| Compound | Space group | Functional | Sommerfeld coefficient [mJ/(mol K²)] |
|---|---|---|---|
| tetragonal TiMoCo$_4$Ag$_2$ | P$\bar{4}$m2, No. 115 | PBEsol+DMFT | 8.240 |